Compound, Space group, Theory, Result
SmAg2Ge2, I4/mmm, r²SCAN, unit cell volume (10 atoms) 199.8 Å³
La2ScIn9, P-3m1, SevenNet-l3i5 (machine-learned potential), unit-cell volume 314.2 Å³; number of formula units Z 1
InBPAs, Pmm2, r²SCAN, cell volume V (Z = 1) 76.19 Å³; volume per atom 19.05 Å³
InAl5N6, R3, GGA-PBE, "unit cell volume (hexagonal axes, Z = 3) 411.1 Å³"
BAs (boron arsenide), P63/mmc, GFN1-xTB (tight binding), cell volume (4 atoms) 68.63 Å³
WRh2, Immm, HISS, volume of the conventional unit cell (Z = 2) 84.16 Å³
In2Ga2Se3Te, P3m1, PET-OMat-S+D3(BJ) (machine-learned potential), volume of the conventional unit cell 225.7 Å³; number of atoms in the cell 8
Mg7Ag2Au2, Imm2, r²SCAN, unit cell volume (22 atoms) 420.0 Å³
SnSbAsO6, P312, r²SCAN, volume of the unit cell 120.3 Å³; number of formula units Z 1; volume per atom 13.36 Å³
Ti2NbSn, Cmcm, PET-OMat-S (machine-learned potential), cell volume (Z = 4) 290.8 Å³
AuSb4, C2/c, GGA-PBEsol, unit-cell volume 529.8 Å³; number of formula units Z 4
CsRb3AuSb, Cmcm, r²SCAN, unit cell volume (24 atoms) 1022 Å³; volume per atom 42.58 Å³
HfSi2N4, R3m, PET-OMAD-S (machine-learned potential), conventional cell volume (hexagonal axes) 420.8 Å³; number of atoms in the cell 42
YLuO3, P3m1, GGA-PBEsol, cell volume V 64.34 Å³; number of atoms in the cell 5
TiCuSiAs, P4/nmm, r²SCAN, cell volume V (Z = 2) 116.6 Å³
Cu2TcCl6, R-3, r2SCAN+rVV10, "unit-cell volume (hexagonal axes, 27 atoms) 570.5 Å³"
Ba2Ca2Bi2O, I4/mmm, r2SCAN+rVV10, unit cell volume (Z = 2) 434.0 Å³
Pb3Sn2Se2S3, C2/m, PET-OMat-S (machine-learned potential), cell volume V (Z = 2) 548.1 Å³
NbO (niobium monoxide), Pm-3m, GGA-PBEsol, conventional cell volume 73.62 Å³; number of atoms in the cell 6
Ba2MoO4, I4/mmm, r²SCAN, cell volume V (14 atoms) 219.7 Å³
double perovskite Sr2GdRuO6, -, PBE+U, volume of the conventional unit cell (20 atoms) 285.6 Å³
Sc2TaNbO8, P-1, HSE, volume of the conventional unit cell 141.8 Å³; number of formula units Z 1; volume per atom 11.82 Å³
L12 LaPd3, -, optB88-vdW, volume of the unit cell (4 atoms) 75.44 Å³; volume per atom 18.86 Å³
Au2ZnSiS4, I-42m, WC, unit cell volume 322.9 Å³; number of atoms in the cell 16
L10 NiCu, P4/mmm, r²SCAN, volume of the unit cell (Z = 1) 21.72 Å³
Na2Cu2SnTe4, C2/m, HSE, unit cell volume (18 atoms) 482.8 Å³; volume per atom 26.82 Å³
Ir7Sn, Fm-3m, PET-OMat-S (machine-learned potential), conventional cell volume (Z = 4) 483.4 Å³; volume per atom 15.11 Å³
FrCsRb2Pt2H4, Amm2, HSE, volume of the unit cell 517.2 Å³; number of atoms in the cell 20
Sr2Sc2Sn2O, I4/mmm, HSE, unit-cell volume 353.2 Å³; number of formula units Z 2
PdPS (palladium phosphide sulfide), Pbcn, r2SCAN+rVV10, unit cell volume 434.6 Å³; number of atoms in the cell 24
Zr2SnN, P63/mmc, r2SCAN+SOC, volume of the conventional unit cell (8 atoms) 138.4 Å³; volume per atom 17.30 Å³
ZrVC2, R-3m, GGA-PBEsol, unit cell volume (hexagonal axes) 127.6 Å³; number of atoms in the cell 12; volume per atom 10.63 Å³